We ran r²SCAN on Ti3ReRh2 in P4/mmm and found that its Drude plasma frequency is 4.26 eV, its Fermi-surface rms average of v_F is 4.20 ×10⁵ m/s, its resistivity–mean free path product (ρλ) is 11.9 ×10⁻¹⁶ Ω m², its plasma frequency along the direction where it is lowest is 3.29 eV, its plasma frequency along the direction where it is highest is 4.67 eV and its product of resistivity and electron mean free path along the most favourable axis is 9.88 ×10⁻¹⁶ Ω m². We ran r²SCAN on CaLaS2 in P4/mmm and found that its Drude plasma frequency is 4.39 eV, its Fermi-surface rms average of v_F is 7.63 ×10⁵ m/s, its resistivity–mean free path product (ρλ) is 19.7 ×10⁻¹⁶ Ω m², its plasma frequency along the direction where it is lowest is 4.17 eV, its plasma frequency along the direction where it is highest is 4.50 eV and its product of resistivity and electron mean free path along the most favourable axis is 18.9 ×10⁻¹⁶ Ω m². When Th2Ni4ZnSi3 in P-4m2 is calculated with r²SCAN, the Drude plasma frequency is 3.30 eV, the Fermi-surface rms average of v_F is 3.16 ×10⁵ m/s, the resistivity–mean free path product (ρλ) is 16.2 ×10⁻¹⁶ Ω m², the plasma frequency along the direction where it is lowest is 2.36 eV, the plasma frequency along the direction where it is highest is 3.69 eV and the product of resistivity and electron mean free path along the most favourable axis is 13.3 ×10⁻¹⁶ Ω m². We ran r²SCAN on YSc2In in I-4m2 and found that its Drude plasma frequency is 2.05 eV, its Fermi-surface rms average of v_F is 2.99 ×10⁵ m/s, its resistivity–mean free path product (ρλ) is 37.3 ×10⁻¹⁶ Ω m², its plasma frequency along the direction where it is lowest is 1.90 eV, its plasma frequency along the direction where it is highest is 2.33 eV and its product of resistivity and electron mean free path along the most favourable axis is 29.9 ×10⁻¹⁶ Ω m². When AuSn5As4 in I4/mmm is calculated with r²SCAN, the Drude plasma frequency is 6.98 eV, the Fermi-surface rms average of v_F is 10.7 ×10⁵ m/s, the resistivity–mean free path product (ρλ) is 11.5 ×10⁻¹⁶ Ω m², the plasma frequency along the direction where it is lowest is 4.88 eV, the plasma frequency along the direction where it is highest is 7.82 eV and the product of resistivity and electron mean free path along the most favourable axis is 9.41 ×10⁻¹⁶ Ω m². We ran r²SCAN on Fe3AuAl4 in P4/mmm and found that its Drude plasma frequency is 3.65 eV, its Fermi-surface rms average of v_F is 3.12 ×10⁵ m/s, its resistivity–mean free path product (ρλ) is 15.9 ×10⁻¹⁶ Ω m², its plasma frequency along the direction where it is lowest is 2.76 eV, its plasma frequency along the direction where it is highest is 4.02 eV and its product of resistivity and electron mean free path along the most favourable axis is 13.7 ×10⁻¹⁶ Ω m². We ran r²SCAN on Y3Zn4Ge4 in Immm and found that its Drude plasma frequency is 3.68 eV, its Fermi-surface rms average of v_F is 6.28 ×10⁵ m/s, its resistivity–mean free path product (ρλ) is 24.1 ×10⁻¹⁶ Ω m², its plasma frequency along the direction where it is lowest is 3.35 eV, its plasma frequency along the direction where it is highest is 4.00 eV and its product of resistivity and electron mean free path along the most favourable axis is 22.6 ×10⁻¹⁶ Ω m². When CaMg2Zn3 in P63/mmc is calculated with r²SCAN, the Drude plasma frequency is 5.18 eV, the Fermi-surface rms average of v_F is 7.63 ×10⁵ m/s, the resistivity–mean free path product (ρλ) is 14.3 ×10⁻¹⁶ Ω m², the plasma frequency along the direction where it is lowest is 4.72 eV, the plasma frequency along the direction where it is highest is 5.39 eV and the product of resistivity and electron mean free path along the most favourable axis is 13.4 ×10⁻¹⁶ Ω m². We ran r²SCAN on TbFeGe2 in P21/m and found that its Drude plasma frequency is 2.85 eV, its Fermi-surface rms average of v_F is 3.43 ×10⁵ m/s, its resistivity–mean free path product (ρλ) is 22.0 ×10⁻¹⁶ Ω m², its plasma frequency along the direction where it is lowest is 1.82 eV, its plasma frequency along the direction where it is highest is 3.84 eV and its product of resistivity and electron mean free path along the most favourable axis is 12.2 ×10⁻¹⁶ Ω m². When CaAuIn5 in P4/mmm is calculated with r²SCAN, the Drude plasma frequency is 5.89 eV, the Fermi-surface rms average of v_F is 9.19 ×10⁵ m/s, the resistivity–mean free path product (ρλ) is 14.1 ×10⁻¹⁶ Ω m², the plasma frequency along the direction where it is lowest is 5.24 eV, the plasma frequency along the direction where it is highest is 6.18 eV and the product of resistivity and electron mean free path along the most favourable axis is 13.1 ×10⁻¹⁶ Ω m². We ran r²SCAN on Ba3Au2Al7 in R-3m and found that its Drude plasma frequency is 4.28 eV, its Fermi-surface rms average of v_F is 5.95 ×10⁵ m/s, its resistivity–mean free path product (ρλ) is 16.9 ×10⁻¹⁶ Ω m², its plasma frequency along the direction where it is lowest is 4.19 eV, its plasma frequency along the direction where it is highest is 4.33 eV and its product of resistivity and electron mean free path along the most favourable axis is 16.8 ×10⁻¹⁶ Ω m². We ran r²SCAN on Nb8Au in I4/mmm and found that its Drude plasma frequency is 4.68 eV, its Fermi-surface rms average of v_F is 4.37 ×10⁵ m/s, its resistivity–mean free path product (ρλ) is 10.3 ×10⁻¹⁶ Ω m², its plasma frequency along the direction where it is lowest is 4.25 eV, its plasma frequency along the direction where it is highest is 5.43 eV and its product of resistivity and electron mean free path along the most favourable axis is 7.69 ×10⁻¹⁶ Ω m². When BaPdN in P42/mmc is calculated with r²SCAN, the Drude plasma frequency is 3.80 eV, the Fermi-surface rms average of v_F is 5.33 ×10⁵ m/s, the resistivity–mean free path product (ρλ) is 18.3 ×10⁻¹⁶ Ω m², the plasma frequency along the direction where it is lowest is 0.92 eV, the plasma frequency along the direction where it is highest is 4.61 eV and the product of resistivity and electron mean free path along the most favourable axis is 12.4 ×10⁻¹⁶ Ω m². When NiPt in P2/m is calculated with r²SCAN, the Drude plasma frequency is 4.48 eV, the Fermi-surface rms average of v_F is 4.28 ×10⁵ m/s, the resistivity–mean free path product (ρλ) is 11.3 ×10⁻¹⁶ Ω m², the plasma frequency along the direction where it is lowest is 2.46 eV, the plasma frequency along the direction where it is highest is 5.28 eV and the product of resistivity and electron mean free path along the most favourable axis is 8.40 ×10⁻¹⁶ Ω m². When Sr2Rh3Bi4 in Fmmm is calculated with r2SCAN+rVV10, the Drude plasma frequency is 2.15 eV, the Fermi-surface rms average of v_F is 3.40 ×10⁵ m/s, the resistivity–mean free path product (ρλ) is 39.2 ×10⁻¹⁶ Ω m², the plasma frequency along the direction where it is lowest is 1.60 eV, the plasma frequency along the direction where it is highest is 2.56 eV and the product of resistivity and electron mean free path along the most favourable axis is 26.9 ×10⁻¹⁶ Ω m². We ran r²SCAN on La2CoRh in Amm2 and found that its Drude plasma frequency is 2.11 eV, its Fermi-surface rms average of v_F is 2.60 ×10⁵ m/s, its resistivity–mean free path product (ρλ) is 32.5 ×10⁻¹⁶ Ω m², its plasma frequency along the direction where it is lowest is 1.77 eV, its plasma frequency along the direction where it is highest is 2.38 eV and its product of resistivity and electron mean free path along the most favourable axis is 28.0 ×10⁻¹⁶ Ω m². When SrPt3Sb2 in C2/m is calculated with r²SCAN, the Drude plasma frequency is 3.41 eV, the Fermi-surface rms average of v_F is 4.62 ×10⁵ m/s, the resistivity–mean free path product (ρλ) is 21.0 ×10⁻¹⁶ Ω m², the plasma frequency along the direction where it is lowest is 2.54 eV, the plasma frequency along the direction where it is highest is 4.60 eV and the product of resistivity and electron mean free path along the most favourable axis is 11.8 ×10⁻¹⁶ Ω m². We ran r²SCAN on Y6GaSe3S2 in C2/m and found that its Drude plasma frequency is 4.08 eV, its Fermi-surface rms average of v_F is 6.56 ×10⁵ m/s, its resistivity–mean free path product (ρλ) is 19.9 ×10⁻¹⁶ Ω m², its plasma frequency along the direction where it is lowest is 3.57 eV, its plasma frequency along the direction where it is highest is 4.35 eV and its product of resistivity and electron mean free path along the most favourable axis is 17.5 ×10⁻¹⁶ Ω m². We ran r²SCAN on CaPtGe2 in Cmcm and found that its Drude plasma frequency is 4.87 eV, its Fermi-surface rms average of v_F is 7.01 ×10⁵ m/s, its resistivity–mean free path product (ρλ) is 15.3 ×10⁻¹⁶ Ω m², its plasma frequency along the direction where it is lowest is 3.12 eV, its plasma frequency along the direction where it is highest is 5.82 eV and its product of resistivity and electron mean free path along the most favourable axis is 10.5 ×10⁻¹⁶ Ω m². When Sc2CuGe2 in C2/m is calculated with r²SCAN, the Drude plasma frequency is 2.69 eV, the Fermi-surface rms average of v_F is 3.36 ×10⁵ m/s, the resistivity–mean free path product (ρλ) is 25.3 ×10⁻¹⁶ Ω m², the plasma frequency along the direction where it is lowest is 2.22 eV, the plasma frequency along the direction where it is highest is 3.15 eV and the product of resistivity and electron mean free path along the most favourable axis is 19.2 ×10⁻¹⁶ Ω m². When Y6Se5 in C2/m is calculated with r2SCAN+rVV10, the Drude plasma frequency is 2.61 eV, the Fermi-surface rms average of v_F is 3.59 ×10⁵ m/s, the resistivity–mean free path product (ρλ) is 27.8 ×10⁻¹⁶ Ω m², the plasma frequency along the direction where it is lowest is 2.52 eV, the plasma frequency along the direction where it is highest is 2.77 eV and the product of resistivity and electron mean free path along the most favourable axis is 26.1 ×10⁻¹⁶ Ω m². When ScMn2Pd8 in C2/m is calculated with r²SCAN, the Drude plasma frequency is 3.29 eV, the Fermi-surface rms average of v_F is 4.59 ×10⁵ m/s, the resistivity–mean free path product (ρλ) is 22.8 ×10⁻¹⁶ Ω m², the plasma frequency along the direction where it is lowest is 3.03 eV, the plasma frequency along the direction where it is highest is 3.74 eV and the product of resistivity and electron mean free path along the most favourable axis is 17.4 ×10⁻¹⁶ Ω m². We ran r²SCAN on La2Zn in I4/mmm and found that its Drude plasma frequency is 3.97 eV, its Fermi-surface rms average of v_F is 5.15 ×10⁵ m/s, its resistivity–mean free path product (ρλ) is 16.9 ×10⁻¹⁶ Ω m², its plasma frequency along the direction where it is lowest is 3.53 eV, its plasma frequency along the direction where it is highest is 4.17 eV and its product of resistivity and electron mean free path along the most favourable axis is 15.1 ×10⁻¹⁶ Ω m². When YGa3 in P63/mmc is calculated with r²SCAN, the Drude plasma frequency is 4.59 eV, the Fermi-surface rms average of v_F is 7.93 ×10⁵ m/s, the resistivity–mean free path product (ρλ) is 19.5 ×10⁻¹⁶ Ω m², the plasma frequency along the direction where it is lowest is 3.54 eV, the plasma frequency along the direction where it is highest is 6.19 eV and the product of resistivity and electron mean free path along the most favourable axis is 11.1 ×10⁻¹⁶ Ω m². We ran r2SCAN+rVV10 on Ba4As3 in I-43d and found that its Drude plasma frequency is 1.41 eV, its Fermi-surface rms average of v_F is 1.47 ×10⁵ m/s, its resistivity–mean free path product (ρλ) is 42.9 ×10⁻¹⁶ Ω m² and its current spin polarization is -1 %. When Ni5Rh5Ir2 in C2/m is calculated with r²SCAN, the Drude plasma frequency is 4.15 eV, the Fermi-surface rms average of v_F is 2.55 ×10⁵ m/s, the resistivity–mean free path product (ρλ) is 8.24 ×10⁻¹⁶ Ω m², the plasma frequency along the direction where it is lowest is 3.39 eV, the plasma frequency along the direction where it is highest is 4.50 eV and the product of resistivity and electron mean free path along the most favourable axis is 7.06 ×10⁻¹⁶ Ω m². When Rb3Pu3SnTe8 in R-3m is calculated with r2SCAN+rVV10, the Drude plasma frequency is 1.09 eV, the Fermi-surface rms average of v_F is 1.45 ×10⁵ m/s, the resistivity–mean free path product (ρλ) is 138 ×10⁻¹⁶ Ω m², the plasma frequency along the direction where it is lowest is 0.20 eV, the plasma frequency along the direction where it is highest is 1.33 eV and the product of resistivity and electron mean free path along the most favourable axis is 93.7 ×10⁻¹⁶ Ω m². We ran r²SCAN on LaMg2Ag2Sn2 in R-3m and found that its Drude plasma frequency is 4.04 eV, its Fermi-surface rms average of v_F is 7.10 ×10⁵ m/s, its resistivity–mean free path product (ρλ) is 23.0 ×10⁻¹⁶ Ω m², its plasma frequency along the direction where it is lowest is 3.97 eV, its plasma frequency along the direction where it is highest is 4.16 eV and its product of resistivity and electron mean free path along the most favourable axis is 20.6 ×10⁻¹⁶ Ω m². When LaCu3Zn2 in Cmcm is calculated with r²SCAN, the Drude plasma frequency is 3.57 eV, the Fermi-surface rms average of v_F is 4.78 ×10⁵ m/s, the resistivity–mean free path product (ρλ) is 20.2 ×10⁻¹⁶ Ω m², the plasma frequency along the direction where it is lowest is 3.15 eV, the plasma frequency along the direction where it is highest is 3.85 eV and the product of resistivity and electron mean free path along the most favourable axis is 17.7 ×10⁻¹⁶ Ω m². When La2Cr2C3 in C2/m is calculated with r²SCAN, the Drude plasma frequency is 2.10 eV, the Fermi-surface rms average of v_F is 2.49 ×10⁵ m/s, the resistivity–mean free path product (ρλ) is 30.3 ×10⁻¹⁶ Ω m², the plasma frequency along the direction where it is lowest is 1.36 eV, the plasma frequency along the direction where it is highest is 2.84 eV and the product of resistivity and electron mean free path along the most favourable axis is 18.8 ×10⁻¹⁶ Ω m². When Ba2CuAl in R3m is calculated with r2SCAN+rVV10, the Drude plasma frequency is 2.74 eV, the Fermi-surface rms average of v_F is 4.11 ×10⁵ m/s, the resistivity–mean free path product (ρλ) is 28.7 ×10⁻¹⁶ Ω m², the plasma frequency along the direction where it is lowest is 2.15 eV, the plasma frequency along the direction where it is highest is 2.99 eV and the product of resistivity and electron mean free path along the most favourable axis is 25.0 ×10⁻¹⁶ Ω m². We ran r²SCAN on Y3InB in Pm-3m and found that its Drude plasma frequency is 2.91 eV, its Fermi-surface rms average of v_F is 2.94 ×10⁵ m/s and its resistivity–mean free path product (ρλ) is 18.5 ×10⁻¹⁶ Ω m².